Task: estimate the r2SCAN+rVV10 shifted to the HSE06 gap result for Bi2PbTe2Se2 (R-3m, #166).
Answer: n(0) 4.36, ε∞ 19.1, n(589 nm) 6.34, Δn (long-wavelength limit) 0.178, refractive-index anisotropy at 589 nm 1.072 and E_onset (direct absorption, α = 1/μm) 1.19 eV